* Ba2Ge [#62]: HSE06 calculated least direct gap 0.31 eV
* TaV2MoO6 [#146]: r2SCAN+U and HSE06 (remark: signs depend on the cell's orientation) piezoelectric stress coefficient (e11) 0.20 C/m², piezoelectric stress coefficient (e14) 0.34 C/m², piezoelectric stress coefficient (e15) -0.60 C/m², piezoelectric stress coefficient (e22) 0.07 C/m², piezoelectric stress coefficient (e31) -0.30 C/m², piezoelectric stress coefficient (e33) -0.50 C/m²
* Fr2PtI6 [Fm-3m]: r2SCAN+rVV10 nearest neighbours (Pt–I) 2.70 Å, nearest neighbours (Fr–I) 4.04 Å
* LiNbO2 [P63/mmc]: r2SCAN lattice constant a 2.903 Å, lattice constant c 10.42 Å, density 5.760 g/cm³, mean distance to the nearest neighbour 2.116 Å, shortest distance from O to its first shell of neighbours 2.109 Å, longest distance from O to its first shell of neighbours 2.136 Å [measured: a = 2.906, c = 10.447 Å (hexagonal, X-ray powder diffraction)]